Computed values

| formula | space group | system | functional | remark | vacuum work function [eV] |
|---|---|---|---|---|---|
| half-Heusler HfRhSb | F-43m | (100) surface, ending in half a plane of Rh over HfSb | r²SCAN | - | 3.62 |
| Zr2TiZn3 intermetallic | P4/mmm | (001) facet, terminated by Zn over Zr | r²SCAN | - | 4.09 |
| Y2MnCoSi2C | Cm | (001) surface, ending in YSi over Mn | r²SCAN | - | 3.20 |
| PrNi2Bi2 intermetallic | P4/nmm | (103) facet, NSP calculation | r²SCAN | - | 3.97 |
| indium sulfide In3S4 | Fd-3m | (111) facet, terminated by In over In and 3 S | r²SCAN | - | 5.33 |
| iron antimonide Fe2Sb3 | R-3c | (10-11) facet, 10.4 Å slab | HSE06 | doubtful | 4.50 |
| calcium copper rhodium oxide CaCuRhO4 | Imma | (101) facet, terminated by Cu over Ca | r²SCAN | - | 2.80 |
| Pd5CuIn4 intermetallic | P4/mmm | (110) facet, 4.5 Å slab | SOGGA | - | 4.50 |